First-principles data

| formula | symmetry | method | total spin moment [μB/formula unit] |
|---|---|---|---|
| hexagonal CoSiV | P-62m, No. 189 | OFR2 | 0.92 |